Computed values

Task: estimate the HSE06 hybrid DFT result for LaSO [Cmce].
Answer: unit cell volume 464.5 Å³ and number of formula units Z 8

Q: What does HSE06 hybrid DFT give for NbIn₃ [I4/mmm]?
A: The unit cell volume is 165.2 Å³, the number of atoms in the cell is 8 and the volume per atom is 20.64 Å³.